According to r2SCAN+rVV10 with HSE06 band edges, the AlAsO$_{4}$(01-12) (P3$_{1}$21)/Sr$_{4}$As$_{2}$O(001) (I4/mmm) interface has a valence band offset ΔE$_{v}$ (positive if lower in Sr$_{4}$As$_{2}$O) of -4.27 eV and a conduction band offset ΔE$_{c}$ (positive if lower in Sr$_{4}$As$_{2}$O) of 0.21 eV.